Computed values

According to r²SCAN, protactinium dioxide (PaO₂) in Fm3̄m, no. 225 has an E_hull of 0.0 meV/atom, a cohesive energy per atom of 7.85 eV atom⁻¹, a N(EF) of 0.65 per eV per atom, a γ_band of 4.59 mJ/(mol K²), a D_calc of 10.87 g/cm3 and an E_form (SOC) of -3.858 eV atom⁻¹. As measured, it has a density of 10.45 g/cm³ (298 K).

At the r²SCAN level, Ca5 In1 Pd4 in P4/mmm, no. 123 shows an E_hull of 63 meV/atom, a cohesive energy per atom of 3.55 eV atom⁻¹, a N(EF) of 0.41 per eV per atom, a γ_band of 9.6 mJ/(mol K²) and a D_calc of 5.40 g/cm3.

At the r²SCAN level, NaEuVO4 in Cmcm shows an E_hull of 18 meV/atom, a cohesive energy per atom of 5.57 eV atom⁻¹, a N(EF) of 0.11 per eV per atom, a γ_band of 1.75 mJ/(mol K²) and a D_calc of 4.64 g/cm3.

According to r²SCAN, Cu1 Pt2 Zn8 in Immm, no. 71 has an E_hull of 48 meV/atom, a cohesive energy per atom of 2.76 eV atom⁻¹, a N(EF) of 0.25 per eV per atom, a γ_band of 6.4 mJ/(mol K²), a D_calc of 10.26 g/cm3 and an E_form (SOC) of -0.294 eV atom⁻¹.

According to r²SCAN, Ag1 Hf1 In2 in P4/mmm, no. 123 has an E_hull of 61 meV/atom, a cohesive energy per atom of 3.64 eV atom⁻¹, a N(EF) of 0.45 per eV per atom, a γ_band of 4.24 mJ/(mol K²), a D_calc of 10.4 g/cm3 and an E_form (SOC) of -0.131 eV atom⁻¹.

At the r²SCAN level, Ba1 Cu1 Hf2 P4 in Cmcm, no. 63 shows an E_hull of 52 meV/atom, a cohesive energy per atom of 5.09 eV atom⁻¹, a N(EF) of 0.31 per eV per atom, a γ_band of 5.84 mJ/(mol K²), a D_calc of 6.79 g/cm3 and an E_form (SOC) of -1.063 eV atom⁻¹.

According to r²SCAN, Pt5CdAs in P4/mmm has an E_hull of 0.0 meV/atom, a cohesive energy per atom of 4.92 eV atom⁻¹, a N(EF) of 0.41 per eV per atom, a γ_band of 6.72 mJ/(mol K²), a D_calc of 16.86 g/cm3 and an E_form (SOC) of -0.257 eV atom⁻¹.

At the r²SCAN level, Co1 La6 Zn2 in P6̄2m, no. 189 shows an E_hull of 53 meV/atom, a cohesive energy per atom of 3.60 eV atom⁻¹, a N(EF) of 1.15 per eV per atom, a γ_band of 24.30 mJ/(mol K²) and a D_calc of 6.67 g/cm3.

At the r²SCAN level, Al1 B1 Zn1 in P3̄m1, no. 164 shows an E_hull of 50 meV/atom, a cohesive energy per atom of 3.73 eV atom⁻¹, a N(EF) of 0.19 per eV per atom, a γ_band of 1.38 mJ/(mol K²) and a D_calc of 4.75 g/cm3.

According to r²SCAN, Ca4 Ga1 Sb1 in P4/mmm, no. 123 has an E_hull of 22 meV/atom, a cohesive energy per atom of 3.01 eV atom⁻¹, a N(EF) of 0.13 per eV per atom, a γ_band of 1.86 mJ/(mol K²), a D_calc of 2.89 g/cm3 and an E_form (SOC) of -0.724 eV atom⁻¹.

According to r²SCAN, As1 Mn1 Pd2 in Fm3̄m, no. 225 has an E_hull of 105 meV/atom, a cohesive energy per atom of 3.93 eV atom⁻¹, a N(EF) of 0.39 per eV per atom, a γ_band of 3.68 mJ/(mol K²) and a D_calc of 9.30 g/cm3.

According to r²SCAN, Dy1 Ni1 P1 in P6₃/mmc, no. 194 has an E_hull of 0.0 meV/atom, a N(EF) of 0.46 per eV per atom, a γ_band of 3.27 mJ/(mol K²) and a D_calc of 8.36 g/cm3.